Simulation summary

compound & symmetry & system & method & remark & result \\
\hline
Be1 Mg2 Se1 Te2 & Imm2 & -1.2% biaxial strain in the (010) plane & DFT-HSE06 & - & maximum first-shell bond length around tellurium 2.434 Å; ε⊥ (normal to the (010) plane) 0.918 % \\
rutile HfO₂ & - & Hf vacancy, in the growth that favours it most & r²SCAN with HSE06 band edges & further charges may be stable & formation energy E_f of the defect with charge +1 for a Fermi level at the top of the valence band 7.02 eV; formation energy E_f of the defect with charge 0 for a Fermi level at the top of the valence band 8.34 eV; formation energy E_f of the defect with charge -1 for a Fermi level at the top of the valence band 9.54 eV; formation energy E_f of the defect with charge -2 for a Fermi level at the top of the valence band 11.30 eV; formation energy E_f of the defect with charge -4 for a Fermi level at the top of the valence band 13.21 eV \\
Al1 Mo4 W1 & C2/m & - & DFT-r2SCAN & - & reflectance dip wavelength 410 nm; R at the reflectance dip 56 % \\
Ba4 In1 Rh1 & C2/c & - & DFT-r2SCAN & - & magnetization M 0.0 μB per atom \\